Simulation summary

We ran r²SCAN on barium cerium oxide (BaCeO3) (space group Imma, orthorhombic) and found that its mean Bader basin volume (Ba) is 24.4 Å³, its mean Bader basin volume (Ce) is 15.4 Å³ and its mean Bader basin volume (O) is 15.3 Å³.
When MnZrV2O6 (space group P1) is calculated with r2SCAN+U, the mean Bader basin volume (Mn) is 10.1 Å³, the mean Bader basin volume (Zr) is 10.4 Å³, the mean Bader basin volume (V) is 8.0 Å³ and the mean Bader basin volume (O) is 12.4 Å³.
When K2AgU2Se6 (space group C2/m) is calculated with r2SCAN+rVV10, the mean Bader basin volume (K) is 22.0 Å³, the mean Bader basin volume (Ag) is 21.2 Å³, the mean Bader basin volume (U) is 20.1 Å³ and the mean Bader basin volume (Se) is 37.0 Å³.
We ran r²SCAN on intermetallic ScAu3 (space group Pmmn, orthorhombic) and found that its mean Bader basin volume (Sc) is 10.2 Å³ and its mean Bader basin volume (Au) is 20.5 Å³.
When Cs3F7Ge (space group P4/mbm, tetragonal) is calculated with r²SCAN, the mean Bader basin volume (Cs) is 34.6 Å³, the mean Bader basin volume (Ge) is 5.4 Å³ and the mean Bader basin volume (F) is 15.6 Å³.
When scandium gallium telluride (Sc5Ga2Te2) (space group Cmce, orthorhombic) is calculated with r²SCAN, the mean Bader basin volume (Sc) is 12.9 Å³, the mean Bader basin volume (Ga) is 29.6 Å³ and the mean Bader basin volume (Te) is 38.1 Å³.
We ran r²SCAN on intermetallic Y4Rh3Cu (space group P4/mmm, tetragonal) and found that its mean Bader basin volume (Y) is 15.0 Å³, its mean Bader basin volume (Rh) is 26.5 Å³ and its mean Bader basin volume (Cu) is 21.7 Å³.
We ran r2SCAN+rVV10 on thorium selenide (Th2Se3) (space group Pnma, orthorhombic) and found that its mean Bader basin volume (Th) is 23.4 Å³ and its mean Bader basin volume (Se) is 28.0 Å³.
When C16H14O4S (space group P-1, triclinic) is calculated with r2SCAN+rVV10, the mean Bader basin volume (C) is 9.6 Å³, the mean Bader basin volume (H) is 6.2 Å³, the mean Bader basin volume (O) is 16.0 Å³ and the mean Bader basin volume (S) is 25.7 Å³.
When C8H12Br2O4 (space group P21/c, monoclinic) is calculated with r2SCAN+rVV10, the mean Bader basin volume (C) is 7.5 Å³, the mean Bader basin volume (H) is 6.3 Å³, the mean Bader basin volume (O) is 15.9 Å³ and the mean Bader basin volume (Br) is 34.5 Å³.
When NiO9S3 (space group Cc, monoclinic) is calculated with r2SCAN+U, the mean Bader basin volume (Ni) is 8.9 Å³, the mean Bader basin volume (S) is 7.1 Å³ and the mean Bader basin volume (O) is 15.9 Å³.
When lithium barium nitride (Li4BaN2) (space group I41/amd, tetragonal) is calculated with r²SCAN, the mean Bader basin volume (Li) is 3.7 Å³, the mean Bader basin volume (Ba) is 29.1 Å³ and the mean Bader basin volume (N) is 29.8 Å³.
When intermetallic Hf3Zr2Mn (space group Cmmm, orthorhombic) is calculated with r²SCAN, the mean Bader basin volume (Hf) is 20.1 Å³, the mean Bader basin volume (Zr) is 20.9 Å³ and the mean Bader basin volume (Mn) is 20.8 Å³.
We ran r²SCAN on intermetallic BaAu11Al (space group C2/m, monoclinic) and found that its mean Bader basin volume (Ba) is 23.5 Å³, its mean Bader basin volume (Au) is 20.3 Å³ and its mean Bader basin volume (Al) is 6.7 Å³.
We ran r²SCAN on intermetallic NbCo2Ni (space group R-3m, rhombohedral) and found that its mean Bader basin volume (Nb) is 12.2 Å³, its mean Bader basin volume (Co) is 11.7 Å³ and its mean Bader basin volume (Ni) is 11.9 Å³.
When lanthanum tantalum nitride (La4TaN5) (space group I4, tetragonal) is calculated with r²SCAN, the mean Bader basin volume (La) is 20.4 Å³, the mean Bader basin volume (Ta) is 11.9 Å³ and the mean Bader basin volume (N) is 15.0 Å³.